BaCa2Ti3O9 (Cmmm) was studied in r²SCAN, where its unit cell volume (Z = 2) equals 357.4 Å³ and its volume per atom equals 11.91 Å³.
V7Pt (I4/mmm) was studied in r²SCAN, where its unit cell volume equals 213.3 Å³ and its number of formula units Z equals 2.
Within r²SCAN, β-SbO2 (C2/c) is found to have a cell volume V of 307.8 Å³ and a number of atoms in the cell of 24.
RuSe2 (Pa-3) was studied in optB88-vdW, where its cell volume V (12 atoms) equals 218.4 Å³ and its volume per atom equals 18.20 Å³.
Within HSE, K2LaReN4 (I-4) (remark: doubtful: it relaxed to a cell whose proportions differ from the given one's by over 8%) is found to have a volume of the conventional unit cell of 329.4 Å³ and a number of formula units Z of 2.
Within r²SCAN, V2O4·H2O (Fmm2) is found to have a unit-cell volume of 429.1 Å³ and a number of atoms in the cell of 36.
HfRuCoAl (Imm2) was studied in r²SCAN, where its volume of the conventional unit cell (Z = 2) equals 114.2 Å³.
In5N4P (R3m) was studied in LDA, where its unit cell volume (hexagonal axes, 30 atoms) equals 510.0 Å³.